Calculated properties

* hafnium nitride (Hf4N5) (space group C2/m): r²SCAN density 11.35 g/cm³, energy above competing phases -12 meV/atom, cohesive energy 7.39 eV/atom, states at Fermi level 0.18 per eV per atom
* Pd2PbSn3 intermetallic (space group P-4m2): r²SCAN density 9.17 g/cm³, energy above competing phases 46 meV/atom, cohesive energy 3.76 eV/atom, states at Fermi level 0.39 per eV per atom
* lanthanum(III) tungstate (space group Pbcn): r²SCAN density 4.15 g/cm³, energy above competing phases 49 meV/atom, cohesive energy 6.69 eV/atom [measured: La2W3O12 (C2/c): density 6570 kg/m³]
* iridium indium antimonide (IrInSb) (space group F-43m): r²SCAN density 11.02 g/cm³, cohesive energy 4.30 eV/atom, states at Fermi level 0.44 per eV per atom
* Y2Fe6Be11 (space group R-3m), no spin: r²SCAN density 4.98 g/cm³, cohesive energy 4.01 eV/atom, states at Fermi level 0.85 per eV per atom
* potassium manganese bromide (K2MnBr6) (space group Fm-3m): GGA-PBE density 3.54 g/cm³, energy above competing phases -47 meV/atom, cohesive energy 2.69 eV/atom
* Mn2SrOF4 (space group I41/a): r²SCAN+U density 4.34 g/cm³, energy above competing phases 110 meV/atom
* Hf2TcIr intermetallic (space group Fm-3m): r²SCAN density 15.66 g/cm³, energy above competing phases -88 meV/atom, cohesive energy 7.45 eV/atom, states at Fermi level 0.15 per eV per atom
* CsRb2BF6 (space group Cm): r²SCAN density 3.55 g/cm³, cohesive energy 4.41 eV/atom
* lanthanum manganese gallium oxide (La2MnGaO6) (space group P21/c): r²SCAN+U density 6.89 g/cm³, energy above competing phases 4 meV/atom
* RbZr2HTe2 (space group P4/mmm): r²SCAN density 5.41 g/cm³, energy above competing phases 28 meV/atom, cohesive energy 4.13 eV/atom, states at Fermi level 0.37 per eV per atom
* SbCl3 (space group I-43m): r²SCAN density 1.94 g/cm³, energy above competing phases 54 meV/atom, cohesive energy 2.60 eV/atom [measured: SbCl3 (Pnma): density 3.14 g/cm³ (from unit cell), cohesive energy 2.61 eV per atom (heats of formation)]
* hexagonal lanthanum tribromide: r²SCAN+rVV10 density 5.08 g/cm³, energy above competing phases -267 meV/atom, cohesive energy 4.47 eV/atom [measured: density 5.057 g/cm³ (298 K), cohesive energy 4.32 eV per atom (heats of formation)]
* CeNiZn intermetallic (space group P-62m): r²SCAN density 8.12 g/cm³, cohesive energy 3.73 eV/atom, states at Fermi level 1.06 per eV per atom
* NiBaPoO6 (space group P312): r²SCAN+rVV10 density 6.19 g/cm³, cohesive energy 4.40 eV/atom
* potassium aluminum telluride (KAlTe2) (space group I4/mcm): r²SCAN density 4.08 g/cm³, energy above competing phases -68 meV/atom, cohesive energy 3.21 eV/atom
* Nb2Zr3Ge3B (space group P-1): r²SCAN density 7.43 g/cm³, energy above competing phases 97 meV/atom, cohesive energy 6.09 eV/atom, states at Fermi level 0.33 per eV per atom
* BeFeF5 (space group C2/c): r²SCAN+U density 2.96 g/cm³, energy above competing phases 22 meV/atom
* Eu4H3Cl5 (space group P-42m): GGA-PBE density 5.17 g/cm³, energy above competing phases 64 meV/atom, cohesive energy 3.50 eV/atom
* LaRhBi intermetallic (space group Pnma): GGA-PBEsol density 10.47 g/cm³, states at Fermi level 1.01 per eV per atom
* manganous chloride (space group P-3m1): r²SCAN+U density 3.08 g/cm³, energy above competing phases 19 meV/atom [measured: MnCl2 (C19, R-3m): density 2.977 g/cm³]
* scheelite thorium orthogermanate: r²SCAN density 7.97 g/cm³, energy above competing phases -4 meV/atom, cohesive energy 6.51 eV/atom [measured: density 7.98 g/cm³ (scheelite (α), directly measured density)]
* HfMgLuLaO6 (space group P21): r²SCAN density 8.16 g/cm³, cohesive energy 6.95 eV/atom
* Ta10Mo2Ni3 intermetallic (space group Cmmm): r²SCAN density 14.82 g/cm³, cohesive energy 7.06 eV/atom, states at Fermi level 0.85 per eV per atom
* Sc2Pt4InAl (space group P4/mmm): GGA-PBE density 12.25 g/cm³, energy above competing phases 8 meV/atom, cohesive energy 5.53 eV/atom, states at Fermi level 0.48 per eV per atom
* CuLuLaSbTe2 (space group Cmcm): r²SCAN+rVV10 density 7.63 g/cm³, cohesive energy 4.68 eV/atom, states at Fermi level 0.043 per eV per atom
* francium copper neptunium telluride (FrCuNpTe3) (space group P21/m): r²SCAN+rVV10 density 6.76 g/cm³, energy above competing phases 47 meV/atom, states at Fermi level 0.35 per eV per atom
* tin(II) oxide (space group Pmn21): r²SCAN+rVV10 density 5.88 g/cm³, energy above competing phases 130 meV/atom, cohesive energy 4.49 eV/atom [measured: SnO (P4/nmm): cohesive energy 833 kJ/mol (heats of formation); SnO (tP4, P4/nmm): density 6.45 g/cm³]
* anatase-type ZrO2 (space group I41/amd): r²SCAN density 4.76 g/cm³, energy above competing phases 48 meV/atom [measured: ZrO2 (phase not stated): density 6000 kg/m³ (engineering ceramic)]
* silver zinc hafnium telluride (Ag2ZnHfTe4) (space group P-42m): r²SCAN density 6.16 g/cm³, energy above competing phases 20 meV/atom, cohesive energy 3.36 eV/atom
* Pd2ZrIn intermetallic (space group Fm-3m): r²SCAN density 9.76 g/cm³, energy above competing phases -28 meV/atom, cohesive energy 4.82 eV/atom, states at Fermi level 0.65 per eV per atom
* NiBe2 intermetallic (space group I4/mmm): r²SCAN density 5.01 g/cm³, cohesive energy 4.40 eV/atom, states at Fermi level 0.293 per eV per atom